* Mg15Cr [P-6m2]: r²SCAN conventional cell volume (16 atoms) 352.8 Å³, volume per atom 22.05 Å³
* Nb8Re [I4/mmm]: PET-OMat-S (machine-learned potential) conventional cell volume 321.4 Å³, number of atoms in the cell 18
* CaPdCoAs2 [I-4m2]: MACE-MPA-0 (machine-learned potential) conventional cell volume (Z = 2) 179.7 Å³
* ScZn2Sn [P4/mmm]: r²SCAN conventional cell volume 72.96 Å³, number of formula units Z 1
* Mn3Pt12In [P4/mmm]: r²SCAN conventional cell volume 244.0 Å³, number of atoms in the cell 16
* GdOF [Pnma]: HSE06 conventional cell volume (12 atoms) 156.1 Å³
* SiO2 [Cc]: PBEsol conventional cell volume 372.2 Å³, number of formula units Z 8
* KAl3(SO4)2(OH)6 [R-3m]: vdW-DF2 conventional cell volume (hexagonal axes) 774.5 Å³, number of formula units Z 3